DFT results

| Formula | Symmetry | Theory | Pugh's ratio B/G | Longitudinal acoustic velocity [km s⁻¹] | vt [km s⁻¹] | Mean sound velocity vm [km s⁻¹] | Characteristic Debye temperature Θ [K] | Minimum phonon thermal conductivity [W m-1 K-1] |
|---|---|---|---|---|---|---|---|---|
| AgInTeSe | R3m | r2SCAN+rVV10 | 5.72 | 3.18 | 1.20 | 1.36 | 129 | 0.32 |